compound, symmetry, system, method, result
BaPtAl, P4/nmm, -, r2SCAN+rVV10, λ_dip (reflectance) 410 nm; dip reflectivity R_dip 41 %
Rb2VF4, I4/mmm, "biaxial ε∥ = -0.5%, (001) plane", LC-ωPBE, highest spin magnetic moment among all atomic sites 2.441 μ_B; E_strain 0.307 meV atom⁻¹; mean in-plane normal stress in the tension-positive convention -0.570 GPa
Y2Pd3AgGe4, P-4m2, -, r2SCAN, 11 component of the elastic stiffness tensor in Voigt notation 150 GPa; 12 component of the elastic stiffness tensor in Voigt notation 86.5 GPa; 13 component of the elastic stiffness tensor in Voigt notation 111 GPa; 33 component of the elastic stiffness tensor in Voigt notation 147 GPa; 44 component of the elastic stiffness tensor in Voigt notation 31.4 GPa; 66 component of the elastic stiffness tensor in Voigt notation 33.1 GPa
MgAs2O6, P6_3/mcm, temperature: 300 K, r2SCAN, frequency ω at which the normalized cumulative κL reaches 50% 106 cm^-1; frequency ω at which the normalized cumulative κL reaches 90% 303 cm^-1